Within LAK, VZrCrRu (space group P4mm) (remark: doubtful: it includes the strain energy of another functional's geometry) is found to have a formation energy of -0.14 eV/atom.